Simulation summary

DFT-PBEsol gives Zn₃Cd₂S₄Te (R3m) (with the lattice vectors of Mg₂Zn₃S₄Te) a power reflection coefficient at 589 nm of 24.42 %, an index of refraction n for 589 nm light of 2.944, an optical extinction coefficient at a wavelength of 589 nm of 0.158, an index of refraction n for 193 nm light of 1.905 and an optical extinction coefficient at a wavelength of 193 nm of 2.005.

rMS-RPBEl predicts that Ta₂TiS₂Se₄ (P3m1) has a power reflection coefficient at 589 nm of 25.77 %, an index of refraction n for 589 nm light of 2.942, an optical extinction coefficient at a wavelength of 589 nm of 0.560, an index of refraction n for 193 nm light of 1.783 and an optical extinction coefficient at a wavelength of 193 nm of 2.030.

mBEEF predicts that Nb₃Hf₃Ge₂Si (P6̄2m) has a power reflection coefficient at 589 nm of 60.02 %, an index of refraction n for 589 nm light of 4.001, an optical extinction coefficient at a wavelength of 589 nm of 3.876, an index of refraction n for 193 nm light of 1.723 and an optical extinction coefficient at a wavelength of 193 nm of 2.016.

DFT-PBEsol predicts that MgCaGe (P6̄2m) (uniaxial strain ∥ [0001]: +2.4%) has a power reflection coefficient at 589 nm of 60.63 %, an index of refraction n for 589 nm light of 4.246, an optical extinction coefficient at a wavelength of 589 nm of 3.953, an index of refraction n for 193 nm light of 0.761 and an optical extinction coefficient at a wavelength of 193 nm of 1.790.

MVS gives GaAl₄N₄As (I4̄m2) (uniaxial strain ∥ [001]: +1.5%) (remark: doubtful) a power reflection coefficient at 589 nm of 5.778 %, an index of refraction n for 589 nm light of 1.583 and an optical extinction coefficient at a wavelength of 589 nm of 0.219.

DFT-PBEsol gives Ag₅TaMg₄ (P4/mmm) a power reflection coefficient at 589 nm of 70.46 %, an index of refraction n for 589 nm light of 2.083, an optical extinction coefficient at a wavelength of 589 nm of 4.324 and an optical extinction coefficient at a wavelength of 193 nm of 1.434.

DFT-r2SCAN predicts that W4Fe5Ge (P4/mmm) has a power reflection coefficient at 589 nm of 52.52 % and an index of refraction n for 193 nm light of 1.350.

HSE06+BSE predicts that InGa4AlN6 (P3) (-1% uniaxial strain along [0001]) has a power reflection coefficient at 589 nm of 18.15 % and an index of refraction n for 589 nm light of 2.485.